Computed values

At the MACE-MPA-0 (machine-learned potential) level, SrCu3O4 (Cmmm) (-1% uniaxial strain along [010]) shows a frequency of the lowest Γ-point optical mode (negative values denote imaginary frequencies) of 87.45 cm⁻¹.